Crystal, Space group, Method, Shear modulus (Hill average) [GPa], Young's modulus (Hill average) [GPa], Elastic constant C11 [GPa], Elastic constant C12 [GPa], Elastic constant C13 [GPa], Elastic constant C33 [GPa]
tetragonal MgRuNi2C, P4/mmm, MACE-MPA-0 (machine-learned potential), 70.09, 185.4, 276.4, 102.3, 113.5, 370.9
rhombohedral bismuth indate, R3c, PET-OMAD-S (machine-learned potential), 34.41, 92.56, 182.9, 120.1, 59.54, 111.5